At the r2SCAN level, BaCa2Pd9 [R-3m] shows a stiffness matrix element C11 of 160 GPa, a stiffness matrix element C12 of 87.0 GPa, a stiffness matrix element C13 of 77.5 GPa, a stiffness matrix element C33 of 175 GPa, a stiffness matrix element C44 of 35.7 GPa and a stiffness matrix element C14 of 8.7 GPa.
According to r2SCAN, SrY2Si3O10 [P-1] has a stiffness matrix element C44 of 41.5 GPa, a stiffness matrix element C55 of 36.7 GPa, a stiffness matrix element C66 of 33.5 GPa, a stiffness matrix element C14 of -0.4 GPa, a stiffness matrix element C15 of 8.1 GPa and a stiffness matrix element C16 of -12.1 GPa.
At the r²SCAN+rVV10 level, In(NH3)(NH2)F2 [P21/c] shows a stiffness matrix element C11 of 63.9 GPa, a stiffness matrix element C12 of 35.8 GPa, a stiffness matrix element C13 of 30.0 GPa, a stiffness matrix element C22 of 87.2 GPa, a stiffness matrix element C23 of 40.4 GPa and a stiffness matrix element C33 of 49.4 GPa.
At the r2SCAN level, SrCaYRuO6 [Pc] shows a stiffness matrix element C46 of 7.0 GPa.
At the r2SCAN level, Ba2V4Te3O18 [C2/c] shows a stiffness matrix element C46 of 3.1 GPa.
According to r2SCAN, TaNb5C4 [C2/m] has a stiffness matrix element C11 of 471 GPa, a stiffness matrix element C12 of 126 GPa, a stiffness matrix element C13 of 155 GPa, a stiffness matrix element C22 of 491 GPa, a stiffness matrix element C23 of 157 GPa and a stiffness matrix element C33 of 420 GPa.
At the r²SCAN+rVV10 level, LiCd2GaSe4 [I-4] shows a stiffness matrix element C16 of -0.8 GPa.
According to r2SCAN, Y6AlSi2 [Immm] has a stiffness matrix element C44 of 50.1 GPa, a stiffness matrix element C55 of 45.2 GPa and a stiffness matrix element C66 of 46.3 GPa.
According to r²SCAN+rVV10, K2HfBr2Cl4 [C2/m] has a stiffness matrix element C44 of 2.6 GPa, a stiffness matrix element C55 of 5.2 GPa, a stiffness matrix element C66 of 4.3 GPa, a stiffness matrix element C15 of -2.4 GPa, a stiffness matrix element C25 of 0.3 GPa and a stiffness matrix element C35 of 2.4 GPa.
At the r2SCAN level, Ta5Ru [C2/m] shows a stiffness matrix element C11 of 334 GPa, a stiffness matrix element C12 of 179 GPa, a stiffness matrix element C13 of 152 GPa, a stiffness matrix element C22 of 339 GPa, a stiffness matrix element C23 of 170 GPa and a stiffness matrix element C33 of 350 GPa.
According to r²SCAN+U, NiCr2O4 [Ima2] has a stiffness matrix element C44 of 84.8 GPa, a stiffness matrix element C55 of 49.3 GPa and a stiffness matrix element C66 of 59.3 GPa.
According to r2SCAN, PdPt2Ga6 [P-3m1] has a stiffness matrix element C11 of 158 GPa, a stiffness matrix element C12 of 112 GPa, a stiffness matrix element C13 of 108 GPa, a stiffness matrix element C33 of 164 GPa, a stiffness matrix element C44 of 20.7 GPa and a stiffness matrix element C14 of -8.0 GPa.
At the r2SCAN level, RuPt2Al4 [R-3m] shows a stiffness matrix element C11 of 315 GPa, a stiffness matrix element C12 of 117 GPa, a stiffness matrix element C13 of 112 GPa, a stiffness matrix element C33 of 309 GPa, a stiffness matrix element C44 of 88.4 GPa and a stiffness matrix element C14 of -3.8 GPa.
According to r2SCAN, Y4Ni10Ga21 [C2/m] has a stiffness matrix element C11 of 200 GPa, a stiffness matrix element C12 of 62.0 GPa, a stiffness matrix element C13 of 64.6 GPa, a stiffness matrix element C22 of 214 GPa, a stiffness matrix element C23 of 101 GPa and a stiffness matrix element C33 of 192 GPa.
At the r2SCAN level, TbPdGa2 [Cmcm] shows a stiffness matrix element C44 of 60.8 GPa, a stiffness matrix element C55 of 80.6 GPa and a stiffness matrix element C66 of 42.1 GPa.
At the r2SCAN level, TbSnGe [Cmcm] shows a stiffness matrix element C11 of 138 GPa, a stiffness matrix element C12 of 50.1 GPa, a stiffness matrix element C13 of 60.2 GPa, a stiffness matrix element C22 of 84.6 GPa, a stiffness matrix element C23 of 43.3 GPa and a stiffness matrix element C33 of 142 GPa.
At the r2SCAN level, ZnInAlS4 [I-4] shows a stiffness matrix element C16 of -0.8 GPa.
According to r2SCAN, CrRuAs [Pnma] has a stiffness matrix element C44 of 83.6 GPa, a stiffness matrix element C55 of 98.5 GPa and a stiffness matrix element C66 of 79.7 GPa.
At the r²SCAN+rVV10 level, BaAgAuSiTe4 [C2] (remark: elastically unstable) shows a stiffness matrix element C46 of -7.7 GPa.
According to r2SCAN, Ca4CoNi2C5 [C2/m] has a stiffness matrix element C11 of 141 GPa, a stiffness matrix element C12 of 31.1 GPa, a stiffness matrix element C13 of 95.5 GPa, a stiffness matrix element C22 of 174 GPa, a stiffness matrix element C23 of 38.4 GPa and a stiffness matrix element C33 of 116 GPa.
According to r2SCAN, Ca6PdAg5 [Cmmm] has a stiffness matrix element C44 of 20.7 GPa, a stiffness matrix element C55 of 20.3 GPa and a stiffness matrix element C66 of 13.5 GPa.
According to r2SCAN, GdRh2Si2 [I4/mmm] has a stiffness matrix element C11 of 280 GPa, a stiffness matrix element C12 of 123 GPa, a stiffness matrix element C13 of 98.6 GPa, a stiffness matrix element C33 of 263 GPa, a stiffness matrix element C44 of 102 GPa and a stiffness matrix element C66 of 135 GPa.
At the r2SCAN level, Sc2Rh4Pd2B [I4/mmm] shows a stiffness matrix element C11 of 325 GPa, a stiffness matrix element C12 of 113 GPa, a stiffness matrix element C13 of 147 GPa, a stiffness matrix element C33 of 276 GPa, a stiffness matrix element C44 of 80.8 GPa and a stiffness matrix element C66 of 68.2 GPa.
At the r2SCAN level, TiPd2Zn [Fm-3m] shows a stiffness matrix element C11 of 182 GPa, a stiffness matrix element C12 of 162 GPa and a stiffness matrix element C44 of 75.4 GPa.